DFT results

## Ag<sub>2</sub>AuZn [P4/mmm]
DFT (PBEsol) results
elastic constant C<sub>13</sub>: 114.4 GPa
elastic constant C<sub>33</sub>: 159.1 GPa
elastic constant C<sub>44</sub>: 44.61 GPa
Poisson's ratio ν<sub>H</sub> in the Hill approximation: 0.385
aggregate compressional wave velocity V<sub>P</sub>: 3.744 km s⁻¹
transverse sound velocity v<sub>t</sub> of the polycrystalline aggregate: 1.618 km s⁻¹

## AlNaSe<sub>4</sub>Si [I-4]
HSE12 results
elastic constant C<sub>13</sub>: 19.56 GPa
elastic constant C<sub>33</sub>: 26.68 GPa
elastic constant C<sub>44</sub>: 18.80 GPa
Poisson's ratio ν<sub>H</sub> in the Hill approximation: 0.276
aggregate compressional wave velocity V<sub>P</sub>: 3.433 km s⁻¹
transverse sound velocity v<sub>t</sub> of the polycrystalline aggregate: 1.909 km s⁻¹

## Ni<sub>5</sub>Pd [R32]
DFT (PBEsol) results
elastic constant C<sub>13</sub>: 146.9 GPa
elastic constant C<sub>33</sub>: 363.9 GPa
elastic constant C<sub>44</sub>: 57.83 GPa
highest spin magnetic moment among all atomic sites: 0.706 Bohr magnetons
Poisson's ratio ν<sub>H</sub> in the Hill approximation: 0.344
aggregate compressional wave velocity V<sub>P</sub>: 5.707 km s⁻¹

## CaZn2WO6 [R3]
DFT (PBEsol) results
elastic constant C<sub>13</sub>: 87.19 GPa
elastic constant C<sub>33</sub>: 204.4 GPa
elastic constant C<sub>44</sub>: 53.09 GPa
Poisson's ratio ν<sub>H</sub> in the Hill approximation: 0.311
aggregate compressional wave velocity V<sub>P</sub>: 5.845 km s⁻¹
transverse sound velocity v<sub>t</sub> of the polycrystalline aggregate: 3.059 km s⁻¹

## CSiTi<sub>2</sub> [P4/mmm]
DFT (PBEsol) results
elastic constant C<sub>13</sub>: 63.68 GPa
elastic constant C<sub>33</sub>: 363.3 GPa
elastic constant C<sub>44</sub>: 48.25 GPa
Poisson's ratio ν<sub>H</sub> in the Hill approximation: 0.288
aggregate compressional wave velocity V<sub>P</sub>: 7.950 km s⁻¹
transverse sound velocity v<sub>t</sub> of the polycrystalline aggregate: 4.341 km s⁻¹

## AlBGaP<sub>3</sub> [P3m1]
DFT (PBEsol) results
elastic constant C<sub>13</sub>: 51.81 GPa
elastic constant C<sub>33</sub>: 241.9 GPa
elastic constant C<sub>44</sub>: 52.10 GPa
Poisson's ratio ν<sub>H</sub> in the Hill approximation: 0.248
estimated Vickers hardness (empirical correlation): 9.081 GPa
aggregate compressional wave velocity V<sub>P</sub>: 7.479 km s⁻¹

## MgNiO<sub>2</sub> [I4<sub>1</sub>/amd]
DFT (PBEsol) results
remark: not the ground state
elastic constant C<sub>13</sub>: 110.9 GPa
elastic constant C<sub>33</sub>: 323.9 GPa
elastic constant C<sub>44</sub>: 94.38 GPa
highest spin magnetic moment among all atomic sites: 1.395 Bohr magnetons
Poisson's ratio ν<sub>H</sub> in the Hill approximation: 0.270
aggregate compressional wave velocity V<sub>P</sub>: 7.658 km s⁻¹

## AlSc<sub>2</sub>Zr [P4/mmm]
DFT (PBEsol) results
elastic constant C<sub>13</sub>: 67.60 GPa
elastic constant C<sub>33</sub>: 96.34 GPa
elastic constant C<sub>44</sub>: 78.80 GPa
Drude ħω_p (rms average over x, y and z): 3.727 eV
intraband plasma frequency ω<sub>p</sub> (E ∥ ab): 4.032 eV
unscreened plasma frequency along c: 3.024 eV